ZrOs₂ (P6₃/mmc), 189Os Mössbauer spectrum / DFT (r2SCAN) / average isomer shift relative to a ¹⁸⁹Ir source: -1.35 mm/s